Simulation summary

Q: What does r2SCAN meta-GGA give for Sc2HfPt9 (P4/mmm)?
A: The energy above hull is 0.0 meV/atom, the cohesive energy is 6.60 eV/atom, the states at Fermi level is 0.55 per eV per atom, the unenhanced Sommerfeld coefficient is 15.5 mJ/(mol K²), the density is 17.67 g/cm³ and the formation energy with spin-orbit coupling is -1.110 eV/atom.